Calculated properties

PBEsol+DMFT predicts that monoclinic Co3Ag4Cu (P2/m) ((001) in-plane biaxial strain of +1%) has an electronic heat capacity coefficient γ of 184.56 mJ/(mol K²).